First-principles data

| formula | space group | system | method | remark | result |
|---|---|---|---|---|---|
| CrO(AsO4) | P21/c | - | r2SCAN+U+rVV10 | - | local magnetic moment on Cr 0.88 Bohr magnetons |
| CsLiPuS3 | P2_1/m | - | r2SCAN+rVV10 | - | opposite-spin valence band edge below the VBM 0.56 eV; opposite-spin conduction band edge above the CBM 1.25 eV |
| USi3 | Pm-3m | Hf incorporated on the U sublattice, 25% Hf doping | r²SCAN | - | lattice parameter a 3.986 angstrom; average distance from the dopant site to its 12 nearest neighbors 2.790 angstrom; change in cell volume per atom -1.532 % |
| PuBrCl2 | Cc | - | r2SCAN+U | - | theoretical energy gap 1.8 eV |
| Co8Pt | I4/mmm | +0.5% uniaxial strain along [110] | GGA-PBEsol | - | average volume per atom 11 Å³ per atom |
| β-KBiS2(10-14) on a rhombohedral GeTe(11-20) substrate, fit 2 | - | - | r2SCAN+rVV10 | - | interfacial work of separation 0.422 J/m^2; shortest interatomic distance across the interface 2.34 angstrom; potential step due to the interface dipole -0.968 eV |
| C10H14Cl6Ga2S2 | C2/c | - | r2SCAN+rVV10 | - | convex hull distance ΔE_hull 39 meV/atom; E_coh 4.24 eV/atom; mass density 1.92 g cm⁻³ |
| Fe3Sb(PO4)4 | Pm | - | r2SCAN+U | - | elastic stiffness C44 43.1 GPa; elastic stiffness C55 36.1 GPa; elastic stiffness C66 34.8 GPa; elastic stiffness C15 -8.4 GPa; elastic stiffness C25 8.8 GPa; elastic stiffness C35 -4.7 GPa |
| Sc3RhGaAl2Ge2 | Amm2 | - | r²SCAN | - | bulk resistivity at room temperature 44 micro-ohm cm |
| amorphous Zn50Sn38Ga12 oxide | - | - | r2SCAN+rVV10 | a learned potential made the glass; this method failed its lab check; its conductivities tend to be low | AF thermal conductivity at 100 K 0.470 W/(m K); AF thermal conductivity at 150 K 0.619 W/(m K); AF thermal conductivity at 200 K 0.720 W/(m K); AF thermal conductivity at 250 K 0.790 W/(m K); AF thermal conductivity at 400 K 0.898 W/(m K); AF thermal conductivity at 500 K 0.930 W/(m K) |
| CsWF7 | Pa-3 | - | r²SCAN | - | averaged Cs self-IFC 32 N/m; averaged W self-IFC 947 N/m; averaged F self-IFC 178 N/m |
| Er2Be2GeO7 | P-421m | - | r2SCAN shifted to the HSE06 gap | 4f levels left out | energy at which direct absorption first reaches 1 per micrometre 6.33 eV; theoretical blueshift of the absorption onset from the bandgap 0.01 eV; energy at which direct absorption first reaches 10 per micrometre 7.16 eV; α at 589 nm (direct transitions only) 0.00 per μm; η_max of an ideal 0.5 μm thick solar cell (direct transitions only) 0.0 % |